## rhombohedral PtNi<sub>3</sub>Se<sub>6</sub> (space group No. 146)
TM results
unit cell volume (hexagonal axes): 532.0 Å³
number of formula units Z: 3
volume per atom: 17.73 Å³

## trigonal Rb<sub>2</sub>LiCrH<sub>6</sub> (space group No. 164)
MACE-MPA-0 (machine-learned potential) results
unit cell volume: 152.1 Å³
number of formula units Z: 1

## rhombohedral rubidium dibromoiodide (RbIBr<sub>2</sub>) (space group No. 166)
PBEsol+D4 results
unit cell volume (hexagonal axes): 417.5 Å³
number of atoms in the cell: 12
volume per atom: 34.79 Å³

## monoclinic Al<sub>4</sub>TeSe<sub>5</sub> (space group No. 5)
MACE-MPA-0 (machine-learned potential) results
unit cell volume: 437.7 Å³
number of formula units Z: 2

## orthorhombic Nb<sub>5</sub>As (space group No. 65)
GGA-PBEsol results
unit cell volume (Z = 2): 202.9 Å³
volume per atom: 16.91 Å³

## orthorhombic dimolybdenum carbide (Mo<sub>2</sub>C) (space group No. 60)
r²SCAN results
unit cell volume: 148.9 Å³
number of atoms in the cell: 12

## LaAlSeS (space group Pm)
HSE06 results
unit cell volume (Z = 2): 185.1 Å³

## orthorhombic ZrSi<sub>2</sub>O<sub>6</sub> (space group No. 21)
r2SCAN+rVV10 results
unit cell volume (Z = 2): 305.0 Å³

## cubic WTlCl<sub>6</sub> (space group No. 216)
LDA results
unit cell volume: 812.9 Å³
number of formula units Z: 4

## monoclinic ZnSi(OH)<sub>6</sub> (space group No. 4)
r2SCAN+rVV10 results
unit cell volume: 190.4 Å³
number of formula units Z: 2

## orthorhombic Zn<sub>2</sub>SSe (space group No. 26)
PET-OMat-S+D3(BJ) (machine-learned potential) results
unit cell volume: 168.3 Å³
number of formula units Z: 2

## monoclinic CsRb<sub>3</sub>Au<sub>2</sub>P<sub>2</sub> (space group No. 6)
r2SCAN+rVV10 results
unit cell volume: 249.4 Å³
number of formula units Z: 1